Calculated properties

- KAlSTe (Pmm2): DFT (PBEsol) unit-cell volume 126.6 Å³, number of formula units Z 1